Calculated properties

Formula, Symmetry, Functional, Real part of the dielectric function at 633 nm, Im(ε) at 633 nm
IrGe, "Pnma, No. 62", DFT-r2SCAN, 9.0, 15
HfNi2Ga5, "I4/mmm, No. 139", DFT-r2SCAN, 0.60, 27
CaC12, "P6/mmm, No. 191", r²SCAN+rVV10, -3.8, 0.66
Sr2IrAu3Sn4, "P-4m2, No. 115", DFT-r2SCAN, -7.7, 13
Ti5Ir4Ga, "P4/mmm, No. 123", DFT-r2SCAN, 4.1, 14
CuAgAuGa, "F-43m, No. 216", DFT-r2SCAN, -11, 2.3
ScHfAl2, "Cmmm, No. 65", DFT-r2SCAN, -0.75, 18
CaLaRhGe2, "C2/m, No. 12", DFT-r2SCAN, 3.5, 14
LaTiPd6, "P4/mmm, No. 123", DFT-r2SCAN, 3.0, 34
Mg3TiPt12, "P4/mmm, No. 123", DFT-r2SCAN, -8.7, 37
NiPdZnAl, P4mm, DFT-r2SCAN, -5.6, 9.2
Nb3Co4Ga2, "P-3m1, No. 164", DFT-r2SCAN, 17, 31
Gd2MgGe2, "P4/mbm, No. 127", DFT-r2SCAN, 11, 17
LaTe, "P6_3/mmc, No. 194", r²SCAN+rVV10, 1.6, 4.2
Pd2Pt2SeS3, "P-4m2, No. 115", DFT-r2SCAN, 14, 15
Cs3Ag2ZnF9, "P4/mmm, No. 123", DFT-r2SCAN, 0.07, 0.37
Y2Pt6CuB, "R-3m, No. 166", DFT-r2SCAN, 2.9, 25
Y3Pt4Si4, "Immm, No. 71", DFT-r2SCAN, -1.2, 10
HfPtAl2, "Cmcm, No. 63", DFT-r2SCAN, -0.08, 24
Y6As2TeS3, "C2/m, No. 12", DFT-r2SCAN, 0.46, 2.7
ScZrB24, "R-3m, No. 166", DFT-r2SCAN, 4.0, 3.1
YPt2Al9, "I4_1/amd, No. 141", DFT-r2SCAN, -8.5, 32
LaNb2Al4, "I4/mmm, No. 139", DFT-r2SCAN, 4.2, 17
Sc3N2S, P-3m1, DFT-r2SCAN, -0.20, 3.0